Task: estimate the rVV10 result for Ge₂STe (space group P4/mmm, tetragonal).
Answer: unit-cell volume 100.5 Å³, number of formula units Z 1 and volume per atom 25.13 Å³

Task: estimate the r2SCAN+rVV10 result for body-centered tetragonal niobium dioxide (space group I4₁/a, tetragonal).
Answer: unit cell volume (Z = 32) 1122 Å³ and volume per atom 11.69 Å³

Q: What does r2SCAN+rVV10 give for NaErCl₄ (space group P2/c, monoclinic)?
A: The cell volume V (Z = 2) is 312.6 Å³.

Task: estimate the DFT (LDA) result for hafnium ditelluride (space group P3̄m1, trigonal).
Answer: unit cell volume 82.61 Å³ and number of formula units Z 1